First-principles data

RhInSn (I4/mmm) / r2SCAN meta-GGA / unit cell volume: 253.4 Å³ / number of formula units Z: 4
AgCoI4 (I-4) / r²SCAN+U+rVV10 / volume of the unit cell (12 atoms): 423.0 Å³
Y4RuAg3 (P4/mmm) / DFT (PBEsol) / unit cell volume: 175.3 Å³ / number of formula units Z: 1 / volume per atom: 21.91 Å³
Ta2W4Ti (R-3m) / EAM (force field) / cell volume V (hexagonal axes, 21 atoms): 350.2 Å³